Q: What does r2SCAN meta-GGA give for Li4As2O7 [P-1, #2]?
A: The mean net atomic charge of Li from Bader analysis is 0.90 e, the mean net atomic charge of As from Bader analysis is 2.83 e and the mean net atomic charge of O from Bader analysis is -1.32 e.